## RuTa3 (P4/mmm)
GGA-PBEsol results
volume of the unit cell: 66.01 Å³
number of formula units Z: 1
volume per atom: 16.50 Å³

## Ag5Mg (Amm2)
r²SCAN results
unit cell volume: 208.9 Å³
number of atoms in the cell: 12
volume per atom: 17.41 Å³

## CsTlIn2I4 (P2/m)
GGA-PBEsol results
volume of the unit cell (Z = 1): 349.7 Å³

## AlIn2Sb3 (P3m1)
GGA-PBE results
conventional cell volume (Z = 1): 206.1 Å³

## GeSi2Sr5 (I4/mcm)
r²SCAN results
unit cell volume (Z = 4): 1040 Å³
volume per atom: 32.49 Å³

## ordered In0.25Ga0.75P (P-4m2)
GGA-PBEsol results
unit-cell volume: 170.7 Å³
number of atoms in the cell: 8

## K2ZrCu2S4 (C2/m)
r²SCAN results
unit cell volume: 373.3 Å³
number of atoms in the cell: 18

## Ba2HMnO4 (P2_1)
r2SCAN+rVV10 results
unit cell volume (Z = 2): 223.0 Å³
volume per atom: 13.94 Å³

## LiCNS (P63mc)
GGA-PBE results
cell volume: 171.0 Å³
number of atoms in the cell: 8

## LaMn4Ni3O12 (Im-3)
r²SCAN results
volume of the unit cell: 390.0 Å³
number of formula units Z: 2

## ScGaGe2 (Cmcm)
r²SCAN results
cell volume V: 296.8 Å³
number of atoms in the cell: 16
volume per atom: 18.55 Å³

## Ag2CdSe2SnTe2 (Fmm2)
HSEsol results
unit-cell volume: 953.3 Å³
number of atoms in the cell: 32
volume per atom: 29.79 Å³

## K2NaOI (P4/mmm)
SevenNet-l3i5 (machine-learned potential) results
unit cell volume: 141.0 Å³
number of atoms in the cell: 5

## fluorite-type scandium(II) hydride
r²SCAN results
cell volume: 108.4 Å³
number of formula units Z: 4

## Ta6C5 (Cmmm)
r²SCAN results
unit cell volume: 261.8 Å³
number of atoms in the cell: 22

## N2Si2Sn (Cmc2_1)
r²SCAN results
cell volume (20 atoms): 321.4 Å³